r2SCAN+rVV10 gives NaRuP3 [No. 198] a density of 4.00 g/cm3, a decomposition energy (negative if stable) of 193 meV/atom and a cohesive energy of 4.12 eV per atom.